Calculated properties

* B2 YZn (space group Pm-3m): vdW-DF unit cell volume 47.49 Å³, number of formula units Z 1, volume per atom 23.75 Å³
* ThZr6Ni7In3PbBi3 (space group #146): r2SCAN+rVV10 volume of the unit cell (hexagonal axes) 1264 Å³, number of formula units Z 3, volume per atom 20.06 Å³
* Ag3Fe2TaO6 (space group #12): PBE+U unit cell volume (Z = 2) 309.4 Å³
* B2 WMo (space group #221): LDA unit-cell volume 30.57 Å³, number of atoms in the cell 2, volume per atom 15.28 Å³